Computed values

- CoVSe4 (space group Cm, monoclinic): r2SCAN+rVV10 n(Co 3d) per atom summed over filled states 7.7, Co 3d-band center vs. E_F (occupied states) -2.25 eV, n(V 3d) per atom summed over filled states 3.8, V 3d-band center vs. E_F (occupied states) -2.68 eV, n(Se 4p) per atom summed over filled states 4.3, Se 4p-band center vs. E_F (occupied states) -3.59 eV
- hafnium disulfide (space group R-3m, rhombohedral): r2SCAN+rVV10 1D u_rms(Hf) at 298 K 0.101 Å, 1D u_rms(S) at 298 K 0.096 Å
- Ta5Ru6Sn (20-1) surface (space group P2/m, monoclinic): DFT (r2SCAN) specific surface energy 2.04 J m⁻²
- Sr2Pd3CuSb4 (space group P-4m2, tetragonal), bismuth substitutional on antimony (Bi_Sb) (site 3 of 3), site fraction 1/16: DFT (PBEsol) ΔE_sub 0.52 eV
- monoclinic indium monoselenide (space group C2/m, monoclinic): r2SCAN+rVV10 E_exf 22.5 meV/Å², exfoliation energy without dispersion correction 7.5 meV/Å²
- C8H21NO4Se (space group P-1, triclinic), in the unit cell of C8H21NO4S: HISS+SOC calculated bandgap energy 6.86 eV
- C16H22CuN4O10 (space group P-1, triclinic): r2SCAN+rVV10 calculated bandgap energy 2.05 eV
- TiSnS2Se2 (space group Cm, monoclinic), -2.4% axial strain in the [010] direction: r2SCAN+D3(BJ) longest Sn bond length in the first coordination shell 2.702 Å, average lateral strain 0.704 %